First-principles data

Within PBEsol, In2ZnGeO6 (R-3) is found to have a unit-cell volume (hexagonal axes, Z = 3) of 333.2 Å³.

Within GFN1-xTB (tight binding), MoTi3C3N (R3m) is found to have a unit-cell volume (hexagonal axes, Z = 3) of 237.4 Å³.